At the DFT (r2SCAN) level, tetragonal In2MoZr2Li (P4/mmm) shows a unit cell volume of 120.4 Å³, a number of formula units Z of 1 and a volume per atom of 20.07 Å³.
According to hybrid DFT (HSE06), orthorhombic Mn2SiSe4 (Cmmm) has a conventional cell volume (Z = 2) of 306.7 Å³.
According to rVV10, monoclinic SnHfS2Se2 (C2/m) has a cell volume V of 302.1 Å³, a number of atoms in the cell of 12 and a volume per atom of 25.17 Å³.
At the PBE+U level, monoclinic CoAgCsF4 (P2_1/c) shows a unit cell volume of 624.1 Å³, a number of formula units Z of 4 and a volume per atom of 22.29 Å³.
According to DFT (r2SCAN), orthorhombic Co6TiTa (Pmm2) (remark: doubtful) has a cell volume V (8 atoms) of 96.55 Å³.
At the DFT (PBEsol) level, monoclinic SnIn4Sb2Se (C2) shows a unit cell volume (16 atoms) of 539.1 Å³.
At the r²SCAN+SOC level, tetragonal Zn4HfTi3 (P4/mmm) shows a cell volume of 126.4 Å³ and a number of formula units Z of 1.
At the r²SCAN+U level, Zn3Al4Cr2O12 (C2/m) shows a conventional cell volume of 816.5 Å³ and a number of formula units Z of 4.
According to r²SCANh, Cs2ZnSiO4 (I-4) has a conventional cell volume (Z = 2) of 271.5 Å³ and a volume per atom of 16.97 Å³.
At the hybrid DFT (HSE06) level, NiAs-type AlAs shows a unit-cell volume of 71.93 Å³ and a number of atoms in the cell of 4.
According to DFT (PBEsol), NaAlH4 (P42/nmc) (remark: doubtful) has a conventional cell volume of 151.3 Å³ and a number of atoms in the cell of 12.
According to CHGNet 0.3.0 (machine-learned potential), Ru3O4 (Fd-3m) has a unit cell volume (Z = 8) of 632.6 Å³.
According to DFT (PBEsol), ZrNbCN (P4/mmm) has a cell volume of 45.74 Å³ and a number of formula units Z of 1.
At the hybrid DFT (HSE06) level, Au2Ga (I4/mmm) shows a unit cell volume of 102.6 Å³ and a number of atoms in the cell of 6.
According to r²SCAN+rVV10, monoclinic Cu3TiP2 (P2_1/m) has a conventional cell volume (12 atoms) of 158.9 Å³.
According to rVV10+SOC, tetragonal PoAlGaS4 (I-4) has a unit cell volume of 348.7 Å³, a number of atoms in the cell of 14 and a volume per atom of 24.91 Å³.
At the DFT (r2SCAN) level, rhombohedral IrSc6O12 (R-3) shows a volume of the conventional unit cell (hexagonal axes) of 644.7 Å³, a number of atoms in the cell of 57 and a volume per atom of 11.31 Å³.
At the PET-OMAD-S (machine-learned potential) level, hexagonal Sc3MgB8 (P6/mmm) shows a unit cell volume of 116.7 Å³, a number of atoms in the cell of 12 and a volume per atom of 9.726 Å³.
According to DFT (PBEsol), rhombohedral FeCr3 (R-3m) has a unit cell volume (hexagonal axes, Z = 3) of 131.9 Å³ and a volume per atom of 10.99 Å³.
At the DFT (LDA) level, hexagonal Ca3BPO3 (P6_3/mmc) shows a unit-cell volume of 252.1 Å³, a number of atoms in the cell of 16 and a volume per atom of 15.76 Å³.
According to DFT (PBEsol), LiIr2Sn2 (Pmmn) has a unit cell volume (Z = 2) of 178.6 Å³.
At the DFT (r2SCAN) level, orthorhombic CdSiP2 (Pna2_1) shows a conventional cell volume of 1018 Å³ and a number of formula units Z of 12.
According to PBEsol+D3(BJ), rhombohedral Li5NCl2 (R-3m) has a cell volume (hexagonal axes) of 300.7 Å³ and a number of atoms in the cell of 24.
At the DFT (r2SCAN) level, CuAg3Zn2 (C2/m) shows a conventional cell volume of 182.6 Å³ and a number of atoms in the cell of 12.